First-principles data

At the DFT-r2SCAN level, Cu2H3O10RbS2 (C2/m, monoclinic) (remark: not the ground state) shows a magnetic moment per formula unit of 2.00 μB.
At the HSEsol level, intermetallic CoAu2In2 (P3m1, trigonal) (remark: another spin order may be lower) shows a magnetic moment per formula unit of 1.97 μB.
At the WC level, intermetallic ZrFe4Pd (F-43m, cubic) shows a magnetic moment per formula unit of 8.18 μB.
According to r2SCAN+U, the nickel manganese fluoride NiMn2F6 (C2/m, monoclinic) has a magnetic moment per formula unit of 0.00 μB.
According to DFT-r2SCAN, intermetallic TiFe2Ga (P4/mmm, tetragonal) (remark: doubtful: it relaxed to a cell whose proportions differ from the given one's by over 8%; another spin order may be lower) has a magnetic moment per formula unit of 2.91 μB.
According to DFT-r2SCAN, CrHLiN (P4/mmm, tetragonal) has a magnetic moment per formula unit of 0.00 μB.
At the r2SCAN+rVV10 level, the terbium lutetium bromide TbLuBr3 (Pbam, orthorhombic) (remark: 4f moments left out) shows a magnetic moment per formula unit of 0.00 μB.
At the DFT-PBEsol level, gadolinium oxide (R-3c, rhombohedral) (remark: other calculations of this phase find no net moment) shows a magnetic moment per formula unit of 14.0 μB.
According to r2SCAN+rVV10, Cs2Ge2Se5 (C2/c, monoclinic) has a magnetic moment per formula unit of 0.00 μB.
According to DFT-r2SCAN, intermetallic Fe6Ga3Al2V (Immm, orthorhombic) (remark: doubtful: it relaxed to a cell whose proportions differ from the given one's by over 8%; another spin order may be lower) has a magnetic moment per formula unit of 11.43 μB.
At the DFT (LDA) level, the gadolinium silicide Gd5Si3 (P6_3/mcm, hexagonal) shows a magnetic moment per formula unit of 36.43 μB.
At the DFT-r2SCAN level, Ca2Bi2O7 (Imma) shows a magnetic moment per formula unit of 0.00 μB.
At the DFT-r2SCAN level, Fe2Co3Ge (C2/m) (remark: another spin order may be lower) shows a magnetic moment per formula unit of 10.33 μB.
At the DFT-HSE06 level, GeO4V (I-4, tetragonal) shows a magnetic moment per formula unit of 1.00 μB.
According to r2SCAN+U, the titanium iridium oxide Ti5IrO12 (Cmmm, orthorhombic) has a magnetic moment per formula unit of 0.00 μB.
According to DFT-r2SCAN, the iridium silicide Ir5Si4 (P-1, triclinic) has a magnetic moment per formula unit of 0.00 μB.
According to DFT-PBEsol, intermetallic AlNi6Cu (P4/mmm, tetragonal) has a magnetic moment per formula unit of 2.23 μB.
At the DFT-r2SCAN level, intermetallic Sc4PtGa3 (I4/mmm, tetragonal) shows a magnetic moment per formula unit of 0.00 μB.
At the DFT-PBE level, the titanium niobium oxide TiNbO4 (Cmmm, orthorhombic) shows a magnetic moment per formula unit of 0.44 μB.
According to r2SCAN+rVV10, Be4MgSe4Te (I-4, tetragonal) has a magnetic moment per formula unit of 0.00 μB.
At the DFT-r2SCAN level, intermetallic LaAu2In2 (I4/mmm, tetragonal) shows a magnetic moment per formula unit of 0.00 μB.
At the DFT-r2SCAN level, the strontium gallium sulfide SrGaS3 (P-1, triclinic) shows a magnetic moment per formula unit of 0.00 μB.
At the DFT-r2SCAN level, the sodium copper protactinium selenide Na2Cu2PaSe4 (C2/m, monoclinic) shows a magnetic moment per formula unit of 0.00 μB.
According to DFT-PBEsol, the erbium mercury tin selenide Er4HgSn4Se11 (C2/m, monoclinic) (remark: 4f moments left out) has a magnetic moment per formula unit of 0.00 μB.